Calculated properties

Hg<sub>2</sub>SeTe (space group I-42m, No. 121) was studied in GGA-PBEsol, where its cell volume V equals 1014 Å³ and its number of formula units Z equals 8. Within r2SCAN+D3(BJ), ordered W<sub>0.5</sub>Mo<sub>0.5</sub>S<sub>2</sub> (space group P-3m1, No. 164) is found to have a unit-cell volume (12 atoms) of 215.2 Å³. MnCo<sub>2</sub>Ni (space group Pmma, No. 51) was studied in MEAM (force field), where its unit cell volume equals 89.73 Å³ and its number of formula units Z equals 2. Within r2SCAN+rVV10, NaTl<sub>3</sub>Np<sub>3</sub>S<sub>8</sub> (space group R-3m, No. 166) is found to have a cell volume V (hexagonal axes, 45 atoms) of 1227 Å³. Co4S5 (space group I-4) was studied in r²SCAN, where its unit cell volume equals 329.0 Å³ and its number of atoms in the cell equals 18. As<sub>8</sub>Se<sub>3</sub> (space group R-3m, No. 166) was studied in r2SCAN+D4, where its unit cell volume (hexagonal axes, Z = 3) equals 753.4 Å³. TiMoSe<sub>4</sub> (space group Cmm2, No. 35) was studied in SCAN+rVV10, where its unit cell volume (Z = 2) equals 257.4 Å³. ordered Hg<sub>0.8</sub>Cd<sub>0.2</sub>S<sub>0.6</sub>Se<sub>0.4</sub> (space group I4mm, No. 107) was studied in r²SCAN, where its unit-cell volume equals 439.6 Å³ and its number of atoms in the cell equals 20. Ti<sub>5</sub>C<sub>4</sub>N (space group I4/m, No. 87) was studied in r²SCAN, where its unit cell volume equals 199.8 Å³, its number of atoms in the cell equals 20 and its volume per atom equals 9.990 Å³. TiSn<sub>2</sub> (space group I4/mmm, No. 139) was studied in GGA-PBEsol, where its conventional cell volume (Z = 2) equals 123.2 Å³. W5Si3-type V<sub>5</sub>Si<sub>3</sub> was studied in GGA-PBEsol, where its unit cell volume equals 405.1 Å³ and its number of atoms in the cell equals 32. Within r²SCAN, Zn<sub>2</sub>TeO<sub>5</sub> (space group Pna2<sub>1</sub>, No. 33) is found to have a cell volume V (Z = 4) of 354.6 Å³. ScNi<sub>2</sub>P<sub>2</sub> (space group Pnma, No. 62) was studied in r²SCAN, where its unit cell volume equals 283.2 Å³ and its number of formula units Z equals 4. Within SevenNet-0 (machine-learned potential), Mo<sub>4</sub>Ir<sub>2</sub>PtAg (space group Pmm2, No. 25) is found to have a unit cell volume (8 atoms) of 123.8 Å³ and a volume per atom of 15.48 Å³. Within r²SCAN, NaCuBr<sub>2</sub> (space group R-3m, No. 166) is found to have a unit cell volume (hexagonal axes, Z = 3) of 267.5 Å³. Within LDA, Sb<sub>2</sub>SSe<sub>2</sub> (space group P-3m1, No. 164) is found to have a conventional cell volume of 128.0 Å³ and a number of atoms in the cell of 5. ScZr<sub>2</sub>In (space group P4/mmm, No. 123) was studied in r²SCAN, where its unit-cell volume (4 atoms) equals 89.84 Å³. Within GGA-PBEsol, ordered In<sub>0.25</sub>Ga<sub>0.75</sub>N (space group P3m1, No. 156) is found to have a volume of the unit cell of 197.6 Å³ and a number of atoms in the cell of 16. ordered Ta<sub>1.5</sub>Nb<sub>1.5</sub>Mo (space group R-3m, No. 166) was studied in r2SCAN+SOC, where its cell volume V (hexagonal axes, 24 atoms) equals 415.5 Å³. Within SevenNet-0 (machine-learned potential), Ti<sub>4</sub>Al<sub>2</sub>CN (space group P-3m1, No. 164) is found to have a volume of the conventional unit cell of 109.2 Å³ and a number of formula units Z of 1. Within GGA-PBEsol, V<sub>3</sub>IrNi<sub>3</sub>Si<sub>5</sub> (space group R3m, No. 160) is found to have a conventional cell volume (hexagonal axes) of 497.1 Å³, a number of atoms in the cell of 36 and a volume per atom of 13.81 Å³. Zr<sub>4</sub>N<sub>3</sub>Cl<sub>2</sub> (space group P-3m1, No. 164) was studied in r2SCAN+D4, where its unit cell volume equals 135.5 Å³ and its number of formula units Z equals 1. 4H-SiC was studied in GGA-PBEsol, where its unit-cell volume equals 83.11 Å³ and its number of atoms in the cell equals 8. Ca<sub>2</sub>WO<sub>4</sub> (space group I4/mmm, No. 139) was studied in PET-OMat-S (machine-learned potential), where its cell volume V equals 197.7 Å³ and its number of formula units Z equals 2. Within GGA-PBEsol, Al8Sb7N (space group F-43m) is found to have a unit cell volume (64 atoms) of 1656 Å³. Ti5MoSi2 (space group P-4m2) was studied in r²SCAN, where its unit cell volume (Z = 1) equals 121.8 Å³ and its volume per atom equals 15.23 Å³. Within MS-PBEl, La<sub>2</sub>InCuSi<sub>2</sub> (space group P-6m2, No. 187) is found to have a unit cell volume (6 atoms) of 140.9 Å³. Within HSE, AuScTe<sub>2</sub> (space group I-42d, No. 122) is found to have a cell volume (Z = 4) of 531.1 Å³ and a volume per atom of 33.19 Å³. KYSiS<sub>4</sub> (space group P2<sub>1</sub>, No. 4) was studied in r²SCAN, where its unit cell volume equals 347.8 Å³ and its number of atoms in the cell equals 14. InAl<sub>2</sub>P<sub>3</sub> (space group P3m1, No. 156) was studied in GGA-PBEsol, where its cell volume V equals 132.1 Å³ and its number of atoms in the cell equals 6. Ni (space group Fm-3m) was studied in GGA-PBEsol, where its volume of the conventional unit cell (4 atoms) equals 41.53 Å³. Within vdW-DF3-opt2, pilsenite (Bi<sub>4</sub>Te<sub>3</sub>) is found to have a unit cell volume (hexagonal axes) of 726.2 Å³ and a number of atoms in the cell of 21.